DFT results

Task: estimate the r2SCAN result for YScCTe [P-3m1, #164].
Answer: reflectance (450 nm) 30 %, reflectance (550 nm) 37 %, reflectance (633 nm) 38 % and reflectance (650 nm) 38 %

Task: estimate the r2SCAN result for MoRu3 [Imm2, #44].
Answer: reflectance (450 nm) 68 %, reflectance (550 nm) 67 %, reflectance (633 nm) 67 % and reflectance (650 nm) 67 %

Task: estimate the r2SCAN result for Y4SnC2S [P-6m2].
Answer: reflectance (450 nm) 32 %, reflectance (550 nm) 41 %, reflectance (633 nm) 43 % and reflectance (650 nm) 43 %

Task: estimate the r2SCAN result for Pd8As2S [C2/m, #12].
Answer: reflectance (450 nm) 49 %, reflectance (550 nm) 48 %, reflectance (633 nm) 50 % and reflectance (650 nm) 51 %

Q: What does r2SCAN give for La4Cu3O4S4 [I-42m, #121]?
A: The reflectance (450 nm) is 21 %, the reflectance (550 nm) is 18 %, the reflectance (633 nm) is 16 % and the reflectance (650 nm) is 17 %.

Q: What does r2SCAN give for LaMgAgGe2 [I-4m2, #119]?
A: The reflectance (450 nm) is 49 %, the reflectance (550 nm) is 49 %, the reflectance (633 nm) is 48 % and the reflectance (650 nm) is 47 %.

Task: estimate the r2SCAN result for Ba3Mg2Ag2Au4 [P-3m1, #164].
Answer: reflectance (450 nm) 66 %, reflectance (550 nm) 63 %, reflectance (633 nm) 62 % and reflectance (650 nm) 62 %

Q: What does r2SCAN+rVV10 give for NiSnBi [R-3m, #166]?
A: The reflectance (450 nm) is 55 %, the reflectance (550 nm) is 57 %, the reflectance (633 nm) is 55 % and the reflectance (650 nm) is 55 %.

Q: What does r2SCAN give for HfNbMo [Amm2, #38]?
A: The reflectance (450 nm) is 59 %, the reflectance (550 nm) is 62 %, the reflectance (633 nm) is 64 % and the reflectance (650 nm) is 64 %.

Q: What does r2SCAN give for La3Ga4Ge4 [P2/m, #10]?
A: The reflectance (450 nm) is 51 %, the reflectance (550 nm) is 50 %, the reflectance (633 nm) is 49 % and the reflectance (650 nm) is 49 %.

Q: What does r2SCAN give for MgRhPtGa [F-43m, #216]?
A: The reflectance (450 nm) is 38 %, the reflectance (550 nm) is 48 %, the reflectance (633 nm) is 53 % and the reflectance (650 nm) is 53 %.

Q: What does r2SCAN give for LaAgGa2 [Cmcm, #63]?
A: The reflectance (450 nm) is 54 %, the reflectance (550 nm) is 59 %, the reflectance (633 nm) is 58 % and the reflectance (650 nm) is 58 %.

Q: What does r2SCAN give for Ti2Ni9Sn [P4/mmm, #123]?
A: The reflectance (450 nm) is 63 %, the reflectance (550 nm) is 64 %, the reflectance (633 nm) is 67 % and the reflectance (650 nm) is 68 %.

Task: estimate the r2SCAN result for Ba2SrCaAg [P4/mmm].
Answer: reflectance (450 nm) 44 %, reflectance (550 nm) 57 %, reflectance (633 nm) 68 % and reflectance (650 nm) 69 %

Q: What does r2SCAN+U give for quadruple perovskite DyCu3Mn4O12?
A: The reflectance (450 nm) is 28 %, the reflectance (550 nm) is 22 %, the reflectance (633 nm) is 24 % and the reflectance (650 nm) is 25 %.

Q: What does r2SCAN give for RhAgIn2 [P4/mmm, #123]?
A: The reflectance (450 nm) is 47 %, the reflectance (550 nm) is 55 %, the reflectance (633 nm) is 58 % and the reflectance (650 nm) is 58 %.

Task: estimate the r2SCAN result for Mo2IrPd [Pmm2, #25].
Answer: reflectance (450 nm) 61 %, reflectance (550 nm) 60 %, reflectance (633 nm) 59 % and reflectance (650 nm) 59 %

Task: estimate the r2SCAN result for W2MoAl [P42/mmc, #131].
Answer: reflectance (450 nm) 55 %, reflectance (550 nm) 58 %, reflectance (633 nm) 57 % and reflectance (650 nm) 57 %

Q: What does r2SCAN+rVV10 give for Cs2AuZnO [P21/m, #11]?
A: The reflectance (450 nm) is 24 %, the reflectance (550 nm) is 22 %, the reflectance (633 nm) is 33 % and the reflectance (650 nm) is 35 %.

Task: estimate the r2SCAN result for LaPtGa2Al [Imm2, #44].
Answer: reflectance (450 nm) 48 %, reflectance (550 nm) 56 %, reflectance (633 nm) 60 % and reflectance (650 nm) 61 %

Task: estimate the r2SCAN result for Pd8Sn2Te [I4/mmm].
Answer: reflectance (450 nm) 54 %, reflectance (550 nm) 59 %, reflectance (633 nm) 64 % and reflectance (650 nm) 64 %

Task: estimate the r2SCAN+rVV10 result for Y8Bi3SbTe4 [R-3m].
Answer: reflectance (450 nm) 34 %, reflectance (550 nm) 32 %, reflectance (633 nm) 28 % and reflectance (650 nm) 27 %

Q: What does r2SCAN give for LaYIr2Ga2 [P-3m1]?
A: The reflectance (450 nm) is 51 %, the reflectance (550 nm) is 57 %, the reflectance (633 nm) is 54 % and the reflectance (650 nm) is 53 %.

Q: What does r2SCAN give for Ca2Cu [Pnma, #62]?
A: The reflectance (450 nm) is 53 %, the reflectance (550 nm) is 72 %, the reflectance (633 nm) is 74 % and the reflectance (650 nm) is 74 %.